| compound | space group | theory | result |
|---|---|---|---|
| Ca2AsP | P-6m2 | r2SCAN+rVV10 | d_NN(P–P) 2.33 Å; d_NN(As–As) 2.58 Å; nearest-neighbour Ca–P distance 2.86 Å; nearest-neighbour Ca–As distance 2.92 Å |
| MnK2Br2F2 | I4/mmm | r2SCAN+U | nearest-neighbour Mn–F distance 2.20 Å; nearest-neighbour Mn–Br distance 2.65 Å; nearest-neighbour K–F distance 2.93 Å |
| V6Mo5As | Immm | r2SCAN | nearest-neighbour V–Mo distance 2.61 Å; nearest-neighbour V–As distance 2.67 Å |
| C9H10ClNO2 | P-1 | r2SCAN+rVV10 | nearest-neighbour H–O distance 0.98 Å; nearest-neighbour H–N distance 1.03 Å; nearest-neighbour C–H distance 1.08 Å; nearest-neighbour C–N distance 1.33 Å; nearest-neighbour C–O distance 1.34 Å; d_NN(C–C) 1.37 Å |
| Ba2AsBr | R-3m | r2SCAN+rVV10 | nearest-neighbour Ba–As distance 3.24 Å; nearest-neighbour Ba–Br distance 3.50 Å |
| Cs2KFeOF5 | I4mm | r2SCAN+U | nearest-neighbour Fe–O distance 1.66 Å; nearest-neighbour Fe–F distance 1.91 Å; nearest-neighbour K–F distance 2.58 Å; nearest-neighbour Cs–F distance 3.16 Å |
| Cu3TeS3F | R3m | r2SCAN | nearest-neighbour Cu–F distance 2.17 Å; nearest-neighbour Cu–S distance 2.25 Å; nearest-neighbour Te–S distance 2.41 Å |
| PtPd2Sr4 | R-3m | r2SCAN | nearest-neighbour Sr–Pt distance 3.16 Å; nearest-neighbour Sr–Pd distance 3.17 Å |
| PaCe6S12 | R-3 | r2SCAN+rVV10 | nearest-neighbour Pa–S distance 2.63 Å; nearest-neighbour Ce–S distance 2.77 Å |
| C10H6Cl3NO2S | P-1 | r2SCAN+rVV10 | nearest-neighbour C–H distance 1.09 Å; nearest-neighbour C–O distance 1.21 Å; nearest-neighbour C–N distance 1.30 Å; d_NN(C–C) 1.38 Å; nearest-neighbour N–S distance 1.62 Å; nearest-neighbour C–Cl distance 1.69 Å |
| Cu2AcNaSb2 | P-3m1 | r2SCAN+rVV10 | nearest-neighbour Cu–Sb distance 2.59 Å; nearest-neighbour Na–Cu distance 3.25 Å; nearest-neighbour Ac–Sb distance 3.39 Å |
| Tl2InGaI4 | P2/m | r2SCAN+rVV10 | nearest-neighbour Ga–I distance 3.32 Å; nearest-neighbour In–I distance 3.40 Å; nearest-neighbour Tl–I distance 3.43 Å |
| Ba2OBr2 | Ibam | r2SCAN+rVV10 | nearest-neighbour Ba–O distance 2.49 Å; nearest-neighbour Ba–Br distance 3.33 Å |
| Ni2CaSb2 | I4/mmm | r2SCAN | nearest-neighbour Ni–Sb distance 2.49 Å; nearest-neighbour Ca–Sb distance 3.40 Å |
| Rb2IF | P4/nmm | r2SCAN+rVV10 | nearest-neighbour Rb–F distance 2.60 Å; nearest-neighbour Rb–I distance 3.69 Å |
| CuAs2F8 | C2/m | r2SCAN+rVV10 | nearest-neighbour As–F distance 1.77 Å; nearest-neighbour Cu–F distance 1.80 Å |